Formula  Space group  Theory  Largest atom-resolved magnetic moment [μB]  Magnetization [T]  Energy change from FM to the most stable non-FM ordering [meV per magnetic atom]
RbGd2AlTa2O10  #15  r2SCAN+rVV10  6.86  0.00  -1.8